Computed values

orthorhombic Mn2Ni2GeSi (Pmc2_1, No. 26); r2SCAN; average formation energy E_f for a vacancy set 1.31 eV
tetragonal Mn3Co4Ga (I4/mmm, No. 139); r2SCAN; average formation energy E_f for a vacancy set 1.59 eV
tetragonal Mn2FeGe5 (P-4n2, No. 118); r2SCAN; average formation energy E_f for a vacancy set 0.88 eV
tetragonal NaCu9Ge4 (I4/mcm, No. 140); r2SCAN; average formation energy E_f for a vacancy set 0.48 eV